Calculated properties

1. NaTl3Be2Cl8 in P-3m1: r²SCAN+rVV10 shifted to the HSE06 gap direct absorption onset at α = 1 μm⁻¹ 5.29 eV, calculated onset energy in excess of the band gap E$_{g}$ 0.00 eV, direct absorption onset at α = 10 μm⁻¹ 5.56 eV, direct-transition absorption coefficient α(589 nm) 0.00 per μm, η$_{max}$ of an ideal 0.5 μm thick solar cell (direct transitions only) 0.0 %
2. KLi$_{2}$AcCl$_{6}$ in #146: r²SCAN+rVV10 shifted to the HSE06 gap direct absorption onset at α = 1 μm⁻¹ 6.33 eV, calculated onset energy in excess of the band gap E$_{g}$ 0.15 eV, direct absorption onset at α = 10 μm⁻¹ 6.67 eV, direct-transition absorption coefficient α(589 nm) 0.00 per μm, η$_{max}$ of an ideal 0.5 μm thick solar cell (direct transitions only) 0.0 %
3. Na$_{2}$TlPuCl$_{6}$ in #146: r²SCAN+rVV10 shifted to the HSE06 gap direct absorption onset at α = 1 μm⁻¹ 5.43 eV, calculated onset energy in excess of the band gap E$_{g}$ 1.76 eV, direct absorption onset at α = 10 μm⁻¹ 6.23 eV, direct-transition absorption coefficient α(589 nm) 0.00 per μm, η$_{max}$ of an ideal 0.5 μm thick solar cell (direct transitions only) 0.1 %
4. TlUOBr$_{4}$ in #12: r²SCAN+rVV10 shifted to the HSE06 gap direct absorption onset at α = 1 μm⁻¹ 3.33 eV, calculated onset energy in excess of the band gap E$_{g}$ 0.59 eV, direct absorption onset at α = 10 μm⁻¹ 3.70 eV, direct-transition absorption coefficient α(589 nm) 0.00 per μm, η$_{max}$ of an ideal 0.5 μm thick solar cell (direct transitions only) 2.0 %
5. Mg$_{2}$NbBO$_{6}$ in #62: r²SCAN shifted to the HSE06 gap direct absorption onset at α = 1 μm⁻¹ 5.50 eV, calculated onset energy in excess of the band gap E$_{g}$ 0.16 eV, direct absorption onset at α = 10 μm⁻¹ 5.68 eV, direct-transition absorption coefficient α(589 nm) 0.00 per μm, η$_{max}$ of an ideal 0.5 μm thick solar cell (direct transitions only) 0.0 %
6. CsTlCaBr6 in P312: r²SCAN+rVV10 shifted to the HSE06 gap direct absorption onset at α = 1 μm⁻¹ 2.94 eV, calculated onset energy in excess of the band gap E$_{g}$ 0.11 eV, direct absorption onset at α = 10 μm⁻¹ 3.12 eV, direct-transition absorption coefficient α(589 nm) 0.00 per μm, η$_{max}$ of an ideal 0.5 μm thick solar cell (direct transitions only) 5.6 %
7. CsMn$_{2}$PuCl$_{8}$ in #148: r²SCAN+U+rVV10 shifted to the HSE06 gap direct absorption onset at α = 1 μm⁻¹ 5.03 eV, calculated onset energy in excess of the band gap E$_{g}$ 1.31 eV, direct absorption onset at α = 10 μm⁻¹ 6.27 eV, direct-transition absorption coefficient α(589 nm) 0.00 per μm, η$_{max}$ of an ideal 0.5 μm thick solar cell (direct transitions only) 0.0 %
8. lanthanum orthophosphate (LaPO$_{4}$) in #88: r²SCAN shifted to the HSE06 gap direct absorption onset at α = 1 μm⁻¹ 7.00 eV, calculated onset energy in excess of the band gap E$_{g}$ 0.13 eV, direct absorption onset at α = 10 μm⁻¹ 7.21 eV, direct-transition absorption coefficient α(589 nm) 0.00 per μm, η$_{max}$ of an ideal 0.5 μm thick solar cell (direct transitions only) 0.0 %
9. Cs2KTl3Br6 in C2/m: r²SCAN+rVV10 shifted to the HSE06 gap direct absorption onset at α = 1 μm⁻¹ 4.36 eV, calculated onset energy in excess of the band gap E$_{g}$ 0.21 eV, direct absorption onset at α = 10 μm⁻¹ 4.77 eV, direct-transition absorption coefficient α(589 nm) 0.00 per μm, η$_{max}$ of an ideal 0.5 μm thick solar cell (direct transitions only) 0.0 %
10. Fe(SeO$_{4}$)Cl in #129: r²SCAN+U shifted to the HSE06 gap direct absorption onset at α = 1 μm⁻¹ 3.55 eV, calculated onset energy in excess of the band gap E$_{g}$ 0.14 eV, direct absorption onset at α = 10 μm⁻¹ 3.73 eV, direct-transition absorption coefficient α(589 nm) 0.00 per μm, η$_{max}$ of an ideal 0.5 μm thick solar cell (direct transitions only) 1.1 %
11. Ba$_{3}$Er$_{2}$O$_{5}$F$_{2}$ in #139: r²SCAN shifted to the HSE06 gap (remark: 4f levels left out) direct absorption onset at α = 1 μm⁻¹ 5.44 eV, calculated onset energy in excess of the band gap E$_{g}$ 0.23 eV, direct absorption onset at α = 10 μm⁻¹ 6.42 eV, direct-transition absorption coefficient α(589 nm) 0.00 per μm, η$_{max}$ of an ideal 0.5 μm thick solar cell (direct transitions only) 0.0 %
12. C$_{16}$H$_{18}$O$_{2}$ in #43: r²SCAN+rVV10 shifted to the HSE06 gap direct absorption onset at α = 1 μm⁻¹ 4.33 eV, calculated onset energy in excess of the band gap E$_{g}$ 0.03 eV, direct absorption onset at α = 10 μm⁻¹ 4.34 eV, direct-transition absorption coefficient α(589 nm) 0.00 per μm, η$_{max}$ of an ideal 0.5 μm thick solar cell (direct transitions only) 0.0 %